DFT results

C2H9N2O5PTi (P21/c) by r²SCAN+U+rVV10 => cell volume V (80 atoms) 648.0 Å³
YMoO3 (Pnma) by HSE06 (remark: not the ground state) => volume of the unit cell 244.0 Å³, number of formula units Z 4
cubic La4PtAg (F-43m, No. 216) by r2SCAN => volume of the unit cell (Z = 16) 2913 Å³
tetragonal InGa2ScN4 (P-42m, No. 111) by SevenNet-0 (machine-learned potential) => conventional cell volume 108.0 Å³, number of formula units Z 1
hexagonal AuCu (P-6m2, No. 187) by vdW-DF2 => cell volume (Z = 1) 34.66 Å³, volume per atom 17.33 Å³
orthorhombic CaY2Ir2GeSi2 (Cmcm, No. 63) by r2SCAN => cell volume V 624.6 Å³, number of formula units Z 4
CdCrO4 (C2/m) by r2SCAN => unit-cell volume 700.3 Å³, number of formula units Z 8
hexagonal Sr3PdAl3Ge2 (P-62m, No. 189) by MACE-MPA-0 (machine-learned potential) => volume of the conventional unit cell 212.8 Å³, number of atoms in the cell 9
orthorhombic Na2CuP (Cmcm, No. 63) by r2SCAN => unit cell volume (16 atoms) 308.5 Å³
trigonal PbGd2Br2 (P-3m1, No. 164) by r²SCAN+rVV10 => conventional cell volume 160.4 Å³, number of formula units Z 1
orthorhombic Ga2Se2Te (Immm, No. 71) by PBEsol => unit-cell volume 238.7 Å³, number of formula units Z 2
trigonal Li2SrO2 (P-3m1, No. 164) by LDA => unit cell volume 57.61 Å³, number of atoms in the cell 5, volume per atom 11.52 Å³
rhombohedral Sc3Y2N5 (R-3m, No. 166) by PBE => cell volume V (hexagonal axes, 30 atoms) 383.9 Å³
hexagonal CdTe by optB88-vdW => unit-cell volume 146.3 Å³, number of formula units Z 2, volume per atom 36.57 Å³
monoclinic Ag2HgSiSTe3 (Cm, No. 8) by PET-MAD-S 1.6 (machine-learned potential) => unit cell volume (16 atoms) 468.8 Å³, volume per atom 29.30 Å³
rhombohedral AlVO3 (R-3, No. 148) by r²SCAN+U+rVV10 => unit cell volume (hexagonal axes) 278.4 Å³, number of atoms in the cell 30
cubic Y3SnSb4 (Pm-3m, No. 221) by vdW-DF2 => unit-cell volume (Z = 1) 264.0 Å³
AgAuTe2 (C2/m) by PBEsol => volume of the unit cell 203.1 Å³, number of atoms in the cell 8, volume per atom 25.39 Å³
monoclinic Sc2SiO5 (P21/c, No. 14) by r2SCAN => volume of the unit cell (32 atoms) 354.9 Å³, volume per atom 11.09 Å³
tetragonal HfTaMo (I4mm, No. 107) by r2SCAN => cell volume V (6 atoms) 110.1 Å³, volume per atom 18.35 Å³
monoclinic Mo3S5Te (Cm, No. 8) by rev-vdW-DF2 => unit cell volume 353.9 Å³, number of atoms in the cell 18, volume per atom 19.66 Å³
tetragonal TiSiC2 (P-4m2, No. 115) by r2SCAN => unit-cell volume (8 atoms) 93.73 Å³
orthorhombic MgV2O6 (Amm2, No. 38) by PBE+U => conventional cell volume (18 atoms) 277.6 Å³, volume per atom 15.42 Å³
orthorhombic Mg3Y2Co2 (Cmmm, No. 65) by PBEsol => unit cell volume 293.6 Å³, number of formula units Z 2